Simulation summary

Q: What does r²SCAN give for K2(HF)4(HF2)F (space group No. 14)?
A: The constant-volume specific heat capacity at 298 K is 1.02 kJ/(kg K).

Task: estimate the r²SCAN result for dehydrated K-natrolite (K2Al2Si3O10).
Answer: constant-volume specific heat capacity at 298 K 0.739 kJ/(kg K)

Task: estimate the r²SCAN result for HfTeO5 (space group No. 15).
Answer: constant-volume specific heat capacity at 298 K 0.331 kJ/(kg K)

Task: estimate the r²SCAN+rVV10 result for Sr4Se3S (space group No. 166).
Answer: constant-volume specific heat capacity at 298 K 0.311 kJ/(kg K)

Q: What does r²SCAN+rVV10 give for C12H26Cl2N2O2 (space group No. 2)?
A: The constant-volume specific heat capacity at 298 K is 1.12 kJ/(kg K).

Q: What does r²SCAN+U+rVV10 give for NiBr2 (space group No. 166)?
A: The constant-volume specific heat capacity at 298 K is 0.328 kJ/(kg K).

Task: estimate the r²SCAN result for KNa2YSi6O15 (space group Imma).
Answer: constant-volume specific heat capacity at 298 K 0.706 kJ/(kg K)

Task: estimate the r²SCAN result for SrVHO2 (space group P4/mmm).
Answer: constant-volume specific heat capacity at 298 K 0.512 kJ/(kg K)

Q: What does r²SCAN+rVV10 give for K3CeY2Se6 (space group No. 12)?
A: The constant-volume specific heat capacity at 298 K is 0.318 kJ/(kg K).

Q: What does r²SCAN give for K2LiVO4 (space group C2/m)?
A: The constant-volume specific heat capacity at 298 K is 0.779 kJ/(kg K).

Task: estimate the r²SCAN+U result for Mg2NbMoO6 (space group No. 146).
Answer: constant-volume specific heat capacity at 298 K 0.564 kJ/(kg K)

Task: estimate the r²SCAN+rVV10 result for Cs2CuBr4 (space group No. 62).
Answer: constant-volume specific heat capacity at 298 K 0.263 kJ/(kg K)

Task: estimate the r²SCAN+rVV10 result for C8H20Br2CoO6 (space group No. 2).
Answer: constant-volume specific heat capacity at 298 K 0.809 kJ/(kg K)

Task: estimate the r²SCAN result for CuPdTeO6 (space group No. 15).
Answer: constant-volume specific heat capacity at 298 K 0.415 kJ/(kg K)

Task: estimate the r²SCAN result for PrBi2O4Br (space group No. 123).
Answer: constant-volume specific heat capacity at 298 K 0.246 kJ/(kg K)

Task: estimate the r²SCAN+rVV10 result for CH10AlFN2O6P2 (space group No. 63).
Answer: constant-volume specific heat capacity at 298 K 1.03 kJ/(kg K)